Computed values

| Compound | Symmetry | System | Functional | Remark | Result |
|---|---|---|---|---|---|
| Mg6NbGa12 | R-3 | - | r²SCAN | - | average Bader volume of Mg 6.7 Å^3; average Bader volume of Nb 16.8 Å^3; average Bader volume of Ga 23.4 Å^3 |
| GaRh4La2Ge3 | P-4m2, #115 | - | r²SCAN | - | unscreened free-carrier plasma energy ħω_p 3.76 eV; minimum unscreened plasma energy over polarizations 2.17 eV; ħω of the lowest plasmon 14.58 eV; plasmonic FOM (−Re ε/Im ε) at 633 nm 0.03; solar absorptance of an opaque sample 42 %; visible light transmittance of a 10 nm film 31 % |
| a-La0.57Hf0.43Ox | - | - | r2SCAN+rVV10 | a learned potential made the glass | material density 7.53 g/cm^3 |
| Hf2Li6O7 | C2/c, #15 | - | r²SCAN | - | average QTAIM charge of Li 0.89 e; average QTAIM charge of Hf 2.66 e; average QTAIM charge of O -1.52 e |
| HfMn2Ba3O9 | P63/mmc, #194 | for T = 600 K | r2SCAN+U | - | κL along a 3.0 W m⁻¹ K⁻¹; phonon thermal conductivity along b 3.0 W m⁻¹ K⁻¹; c-axis phonon thermal conductivity kph 3.6 W m⁻¹ K⁻¹ |
| Y2PTe | R3m, #160 | - | r2SCAN+rVV10 | - | average QTAIM charge of Y 1.73 e; average QTAIM charge of P -2.08 e; average QTAIM charge of Te -1.38 e |
| CdBr2 | R-3m, #166 | - | r2SCAN+rVV10 and r2SCAN | - | ν of the strongest IR band 113 1/cm; IIR of the strongest band 214 km/mol; sum of infrared (IR) band intensities 258 km/mol; highest longitudinal-optic (LO) polar mode frequency 185 1/cm |
| C13H14Co | Pc, #7 | - | r2SCAN+rVV10 | - | magnetization M 0.00 μB per atom |